Sb1.75Cr0.25S3 in P1, random alloy by DFT-HSE06 (remark: The cell didn't keep the structure that is given, since its atoms moved up to 1.2 Å from their sites, so its values are those of a distorted form) → calculated bandgap energy 1.21 eV
C9H7FO4 in P-1 by DFT-HSE06 → calculated bandgap energy 4.14 eV
CeMoO4Br in Pc by DFT-HSE06 → calculated bandgap energy 2.69 eV
Cd2GeP4Sn in I-4, (100) biaxial strain, ε∥ = +3.6%, ε⊥ = 0 by DFT (LDA) → calculated bandgap energy 0.20 eV
Mn2SiV in P4/mmm, (001) biaxial strain, ε∥ = +3%, ε⊥ = 0 by DFT-PBEsol → calculated bandgap energy 0.00 eV
ordered GaSe0.5S0.5 in R3m, nanosheet, number of layers: 3 by rev-vdW-DF2 → calculated bandgap energy 1.25 eV
VRh in Cmmm, (100) surface, 17.3 Å film by BEEF-vdW → calculated bandgap energy 0.00 eV
F5GeH in Cc by r²SCAN+rVV10 → calculated bandgap energy 6.25 eV
F5Mn6O7 in Amm2 by DFT-HSE06 → calculated bandgap energy 2.24 eV
AuNaSe2 in P2_1/c, (010) slab, 12.5 Å thick by HISS → calculated bandgap energy 0.93 eV
BaF8Na2Ru in P2/m by DFT-HSE06 → calculated bandgap energy 2.72 eV
Rb2Ce2US6 in C2/m by DFT-HSE06 → calculated bandgap energy 2.73 eV